Computed values

Compound	Symmetry	System	Method	Calculated band gap [eV]
C$_{10}$H$_{14}$Cl$_{2}$MnN$_{2}$O$_{2}$	P$\bar{1}$	-	hybrid DFT (HSE06)	3.86
C$_{12}$H$_{13}$NO$_{3}$	P2$_{1}$	-	r²SCAN+rVV10	4.04
Ti5VPd3	Fmm2	-	HSEsol	0.00
Rb$_{5}$OsO$_{6}$	C2/m	-	DFT (r2SCAN)	0.14
CmBS$_{3}$	Pna2$_{1}$	-	hybrid DFT (HSE06)	3.26
SrMg$_{14}$NiO$_{16}$	P4/mmm	-	hybrid DFT (HSE06)	4.65
Cd2Zn3S3Se2	R3m	-	hybrid DFT (HSE06)	1.72
FeGa$_{2}$Se$_{2}$S$_{2}$	C2	-	hybrid DFT (HSE06)	2.71
La5Ir2O12	C2/m	-	DFT (r2SCAN)	0.31
CaPdGe	P2$_{1}$/c	with the lattice vectors of CaPdSi	hybrid DFT (HSE06)	0.00
(Al$_{0.875}$Co$_{0.125}$)$_{2}$O$_{3}$	R$\bar{3}$c	random solid solution	hybrid DFT (HSE06)	4.63
Ba6PtTi5O18	P3m1	-	hybrid DFT (HSE06)	3.54